| formula | space group | theory | remark | formation enthalpy [eV/atom] |
|---|---|---|---|---|
| Hf3Zr5Zn2 | Amm2 | rMS-RPBEl | doubtful: it includes the strain energy of another functional's geometry | -0.1 |
| HfNb6C2N5 | Imm2 | DFT (r2SCAN) | - | -1.1 |
| Ga₃Rh₂CuSc₃ | P-62m | DFT (PBEsol) | - | -0.8 |
| HgTl₂Rb₂Br₆ | C2/m | r2SCAN+rVV10 | - | -1.2 |
| InFe₃O₆ | Cm | r2SCAN+U | - | -1.7 |
| Al₇Ag | Fm-3m | PET-OMat-S (machine-learned potential) | - | 0.0 |
| Bi₄InBa₄ | P4₂/nmc | DFT (r2SCAN) | - | -1.0 |
| Na2Am(CO3)(PO4) | P21/m | DFT (r2SCAN) | - | -2.4 |